Calculated properties

vdW-DF3-opt2 gives L21 Ni2HfAl a cell volume of 221.4 Å³ and a number of formula units Z of 4.